Compound, Space group, Method, Result
Mo1 Nb1 O6 Sr2, "C2/m, no. 12", r2SCAN+U, E_hull 0.0 meV atom⁻¹; mass per unit volume 5.82 g/cc
Ag1 La1 S2 Sr1 Te1, "Cmcm, no. 63", r2SCAN+rVV10, E_hull 128 meV atom⁻¹; cohesion energy 4.72 eV atom⁻¹; mass per unit volume 5.07 g/cc; formation enthalpy with spin-orbit coupling -1.714 eV atom⁻¹
Hf1 O7 Si2 Sn1, "C2, no. 5", r2SCAN, E_hull 97 meV atom⁻¹; cohesion energy 6.40 eV atom⁻¹; mass per unit volume 5.55 g/cc; formation enthalpy with spin-orbit coupling -2.860 eV atom⁻¹
C22H10F8, P21/c, r2SCAN+rVV10, E_hull 317 meV atom⁻¹; cohesion energy 5.37 eV atom⁻¹; mass per unit volume 1.79 g/cc
Fe1 O8 P2 Te1, "P-1, no. 2", r2SCAN+U, E_hull 46 meV atom⁻¹; mass per unit volume 3.66 g/cc; formation enthalpy with spin-orbit coupling -1.979 eV atom⁻¹
H1 K1 O8 P2 Zr1, "P2/c, no. 13", r2SCAN, E_hull 5 meV atom⁻¹; cohesion energy 5.61 eV atom⁻¹; mass per unit volume 2.83 g/cc
CdCoFeF6, P42nm, r2SCAN+U, E_hull 26 meV atom⁻¹; mass per unit volume 4.84 g/cc
Cl3 F1, "Cmc21, no. 36", r2SCAN+rVV10, E_hull 41 meV atom⁻¹; cohesion energy 1.55 eV atom⁻¹; mass per unit volume 2.24 g/cc
Br8 Cd1 Fe2, "C2/m, no. 12", r2SCAN+U+rVV10, E_hull 52 meV atom⁻¹; mass per unit volume 4.20 g/cc
Li3Ca2TaS6, C2/m, r2SCAN, E_hull 40 meV atom⁻¹; cohesion energy 4.59 eV atom⁻¹; mass per unit volume 3.34 g/cc; formation enthalpy with spin-orbit coupling -1.705 eV atom⁻¹
C3H3O3F4, "C2/c, no. 15", r2SCAN+rVV10, E_hull 175 meV atom⁻¹; cohesion energy 4.52 eV atom⁻¹; mass per unit volume 2.07 g/cc
NpZrN2Te, P21/m, r2SCAN, E_hull 0.0 meV atom⁻¹; cohesion energy 6.04 eV atom⁻¹; mass per unit volume 8.16 g/cc; formation enthalpy with spin-orbit coupling -1.656 eV atom⁻¹
Au1 Cs3 F2, "Pmc21, no. 26", r2SCAN+rVV10, E_hull 56 meV atom⁻¹; cohesion energy 3.32 eV atom⁻¹; mass per unit volume 5.56 g/cc; formation enthalpy with spin-orbit coupling -1.976 eV atom⁻¹
Cl2 F1 La1, "C2/c, no. 15", r2SCAN, E_hull 20 meV atom⁻¹; cohesion energy 5.20 eV atom⁻¹; mass per unit volume 3.94 g/cc
Co2(SO4)3, P-1, r2SCAN+U, E_hull 29 meV atom⁻¹; mass per unit volume 3.16 g/cc
B1 Li3 O7 Si1 Sn1, "P21/m, no. 11", r2SCAN, E_hull 69 meV atom⁻¹; cohesion energy 5.39 eV atom⁻¹; mass per unit volume 3.48 g/cc; formation enthalpy with spin-orbit coupling -2.411 eV atom⁻¹
C20H20Cl2CoN4O10, "P-1, no. 2", r2SCAN+rVV10, E_hull 506 meV atom⁻¹; cohesion energy 4.66 eV atom⁻¹; mass per unit volume 1.79 g/cc
Ce1 Rb2 Se4 Y1, "P2/m, no. 10", r2SCAN+rVV10, E_hull 6 meV atom⁻¹; cohesion energy 4.67 eV atom⁻¹; mass per unit volume 4.71 g/cc
AgCoF4, P-1, r2SCAN+U, E_hull 62 meV atom⁻¹; mass per unit volume 4.92 g/cc
wurtzite GeSi, -, r2SCAN, E_hull 28 meV atom⁻¹; cohesion energy 4.25 eV atom⁻¹; mass per unit volume 3.93 g/cc
F6 K1 Pu1, "P-31c, no. 163", r2SCAN+U, E_hull 0.0 meV atom⁻¹; mass per unit volume 4.19 g/cc
Ba1 Lu2 O4, "Cmcm, no. 63", r2SCAN, E_hull 45 meV atom⁻¹; cohesion energy 6.68 eV atom⁻¹; mass per unit volume 8.72 g/cc
Tl3La3HfSe8, R-3m, r2SCAN+rVV10, E_hull 48 meV atom⁻¹; cohesion energy 4.80 eV atom⁻¹; mass per unit volume 6.32 g/cc; formation enthalpy with spin-orbit coupling -1.563 eV atom⁻¹
Cr4 F12 Na3, "R-3, no. 148", r2SCAN+U, E_hull 49 meV atom⁻¹; mass per unit volume 3.38 g/cc
NiPd(NH3)4(C2O4)2·4H2O, "I222, no. 23", r2SCAN+U+rVV10, E_hull 50 meV atom⁻¹; mass per unit volume 2.13 g/cc
Hf1 O6 Sr2 Ti1, "Fm-3m, no. 225", r2SCAN, E_hull 23 meV atom⁻¹; cohesion energy 6.70 eV atom⁻¹; mass per unit volume 6.41 g/cc; formation enthalpy with spin-orbit coupling -3.529 eV atom⁻¹
Br2 Cu1 F1 K1, "P21/m, no. 11", r2SCAN+rVV10, E_hull 43 meV atom⁻¹; cohesion energy 3.25 eV atom⁻¹; mass per unit volume 4.10 g/cc
Cd1 Mg1 S2, "Cm, no. 8", r2SCAN, E_hull 17 meV atom⁻¹; cohesion energy 3.40 eV atom⁻¹; mass per unit volume 3.48 g/cc
C5H8N2S, "Cmcm, no. 63", r2SCAN+rVV10, E_hull 170 meV atom⁻¹; cohesion energy 4.46 eV atom⁻¹; mass per unit volume 1.41 g/cc
C16H48Si8, "P-1, no. 2", r2SCAN+rVV10, E_hull 57 meV atom⁻¹; cohesion energy 4.00 eV atom⁻¹; mass per unit volume 1.10 g/cc
sodium hexafluoroplumbate, "P-31m, no. 162", r2SCAN, E_hull 0.0 meV atom⁻¹; cohesion energy 3.71 eV atom⁻¹; mass per unit volume 4.77 g/cc; formation enthalpy with spin-orbit coupling -2.541 eV atom⁻¹
TiCoIrSn, F-43m, r2SCAN, E_hull 1 meV atom⁻¹; cohesion energy 5.49 eV atom⁻¹; mass per unit volume 11.41 g/cc; formation enthalpy with spin-orbit coupling -0.534 eV atom⁻¹